DFT results

| Crystal | Symmetry | Functional | Remark | Result |
|---|---|---|---|---|
| S1 Se1 Zn2 | P3m1 | DFT (LDA) | - | cell volume V 159.3 Å³; number of formula units Z 2 |
| hexagonal gadolinia | P-3m1 | PET-OMat-S (machine-learned potential) | - | volume of the conventional unit cell (Z = 1) 72.34 Å³ |
| Hg4 Mg1 Te7 Zn2 | Imm2 | DFT-r2SCAN | - | unit cell volume 929.2 Å³; number of atoms in the cell 28; volume per atom 33.18 Å³ |
| Fe1 Nb2 Ni9 | P4/mmm | DFT-r2SCAN | - | unit cell volume (Z = 1) 140.2 Å³; volume per atom 11.68 Å³ |
| Al2 O5 Si1 | C2/c | PET-MAD-S 1.6+D3(BJ) (machine-learned potential) | - | cell volume 267.9 Å³; number of formula units Z 4 |
| magnesium metaborate (MgB2O4) | C2/c | DFT-r2SCAN | - | cell volume 219.0 Å³; number of atoms in the cell 28 |
| Mg2EuAs2 | P-3m1 | DFT-HSE06 | - | unit cell volume 123.2 Å³; number of formula units Z 1 |
| In2 Se4 Te1 | I4/m | r2SCAN+rVV10 | - | unit-cell volume 398.9 Å³; number of formula units Z 2 |
| S8 V1 W3 | Imm2 | PBE+D3(BJ) | - | conventional cell volume (24 atoms) 410.5 Å³ |
| Y1 Zn1 | Pnma | DFT-r2SCAN | - | volume of the unit cell (Z = 4) 187.0 Å³ |
| VW3Ge4Si4 | Imm2 | DFT-PBE | - | conventional cell volume 344.3 Å³; number of formula units Z 2 |
| Mg1 Pt2 Sn1 Sr1 | I-4m2 | DFT-r2SCAN | - | unit-cell volume (Z = 2) 222.1 Å³ |
| Al1 C1 Cu1 Fe2 | P4/mmm | DFT-HSE06 | doubtful | unit-cell volume 57.94 Å³; number of formula units Z 1 |
| Li1 Os1 Si1 Ta1 | F-43m | WC | - | unit cell volume (16 atoms) 220.1 Å³ |
| ordered Mg0.6Zn0.4S | I-4m2 | SevenNet-l3i5 (machine-learned potential) | - | unit cell volume (20 atoms) 439.0 Å³; volume per atom 21.95 Å³ |
| As1 S1 Sc2 | P63/mmc | PET-OMat-S (machine-learned potential) | - | conventional cell volume 156.4 Å³; number of formula units Z 2 |